First-principles data

compound  space group  case  functional  remark  result
FeF3  Fd-3m  -  r2SCAN+U  -  net magnetization 0.0 Bohr magnetons per atom
InAuZr  P6₃mc, hexagonal  -  r2SCAN+SOC  doubtful: it includes the strain energy of another functional's geometry  formation energy per atom -0.6 eV per atom
SrAcVO4  I4mm  -  r2SCAN+U shifted to the HSE06 gap  -  RI at 589 nm (polarization ⊥ c) 2.12; refractive index for 589 nm light polarised parallel to the c-axis 2.06
Cu₂Y (001)  Imma, orthorhombic  top layer 2 Cu, then Y  r²SCAN  -  out-of-plane displacement of outer copper atoms (positive away from the slab centre) -0.13 angstrom
IrFeBa₂O₆  P3̄m1, trigonal  -  HSE06  -  largest absolute integrated magnetization in any Fe atomic sphere 4.01 μ_B; largest absolute integrated magnetization in any Ir atomic sphere 0.98 μ_B; largest absolute integrated magnetization in any O atomic sphere 0.24 μ_B
Au₂SrBa₂  P4/mbm, tetragonal  -  r²SCAN  -  bare conduction-electron plasma energy Ep 2.41 eV; lowest principal unscreened plasma frequency 2.34 eV; lowest bulk plasmon energy 3.17 eV; width of the transparency window above the plasmon 0.00 eV; plasmonic figure of merit −ε′/ε″ at 633 nm 0.90; solar-weighted absorptance of an optically thick sample 37 %
ordered RhGa₀.₅Al₀.₅  P4/mmm, tetragonal  -  r²SCAN  -  11 component of the elastic stiffness tensor in Voigt notation 324 GPa; 12 component of the elastic stiffness tensor in Voigt notation 164 GPa; 13 component of the elastic stiffness tensor in Voigt notation 159 GPa; 33 component of the elastic stiffness tensor in Voigt notation 330 GPa; 44 component of the elastic stiffness tensor in Voigt notation 107 GPa; 66 component of the elastic stiffness tensor in Voigt notation 108 GPa
Ti₂AmLiO₆  Pmc2₁, orthorhombic  -  r²SCAN  -  Ti–O nearest-neighbor distance 1.83 angstrom; Li–O nearest-neighbor distance 2.06 angstrom; Am–O nearest-neighbor distance 2.34 angstrom
Mo₆CaS₈  R3̄, rhombohedral  -  PBEsol+DMFT at 600 K with a fixed double counting  -  magnetic-ion contribution to the states at the poorer edge of the DMFT gap (0 if there is no gap or a wide band sets it) 0.00 %
L21 InPd₂Y (100)  -  top layer a half layer of Pd, then YIn  r²SCAN  -  workfunction 4.1 eV
ScZr2Mn9  C2  -  r²SCAN  -  formation energy per atom -0.1 eV per atom
2D heterostructure GeS/GaS  -  -  r2SCAN+rVV10 with HSE06 band edges  this method failed a lab check: barrier for holes  valence-band edge of GaS above that of GeS -1.34 eV